MACE-MPA-0 (machine-learned potential) gives B11 ZrAg (remark: doubtful: it relaxed to a cell whose proportions differ from the given one's by over 8%) a volume of the conventional unit cell (Z = 2) of 80.40 Å³.

r2SCAN gives Ir2Pt3P10 (P21/c) a volume of the conventional unit cell of 463.2 Å³, a number of formula units Z of 2 and a volume per atom of 15.44 Å³.

r²SCAN+rVV10 predicts that TaNbRu2Co2 (Imm2) has a volume of the conventional unit cell of 165.3 Å³ and a number of formula units Z of 2.

PBEsol gives lead diselenite (P2_1/c) a volume of the conventional unit cell (Z = 4) of 493.2 Å³.

PET-OMAD-S+D3(BJ) (machine-learned potential) predicts that NaYSSe (R3m) has a volume of the conventional unit cell (hexagonal axes) of 268.4 Å³ and a number of formula units Z of 3.

PET-OMat-S (machine-learned potential) gives K2SrZn2S4 (C2/m) a volume of the conventional unit cell of 474.4 Å³ and a number of atoms in the cell of 18.

rMS-RPBEl predicts that HfTiGe (P4/nmm) has a volume of the conventional unit cell of 106.0 Å³, a number of formula units Z of 2 and a volume per atom of 17.67 Å³.

SCAN+rVV10 predicts that PbSb3 (R-3m) has a volume of the conventional unit cell (hexagonal axes) of 720.6 Å³, a number of formula units Z of 6 and a volume per atom of 30.03 Å³.

PET-MAD-S 1.6 (machine-learned potential) gives rock-salt SnTe (Fm-3m) a volume of the conventional unit cell (8 atoms) of 260.5 Å³.

EAM (force field) gives AgCuAl3 (P3m1) a volume of the conventional unit cell (5 atoms) of 85.81 Å³.

PBE+D3(BJ) gives TiSn2S4Se2 (P3m1) a volume of the conventional unit cell of 199.5 Å³ and a number of formula units Z of 1.

r2SCAN gives AgCuCdGeS4 (I-4) a volume of the conventional unit cell of 340.6 Å³ and a number of formula units Z of 2.

mBEEF predicts that Lu2N (R-3m) has a volume of the conventional unit cell (hexagonal axes, 9 atoms) of 166.9 Å³.

r²SCAN+U predicts that FeScRuO5 (P2/m) has a volume of the conventional unit cell of 384.6 Å³ and a number of formula units Z of 4.

r2SCAN predicts that Ga2AlB2N5 (Imm2) has a volume of the conventional unit cell (20 atoms) of 176.4 Å³.

rev-vdW-DF2 predicts that Lu2MnGeTe5 (P3m1) has a volume of the conventional unit cell of 264.1 Å³, a number of atoms in the cell of 9 and a volume per atom of 29.34 Å³.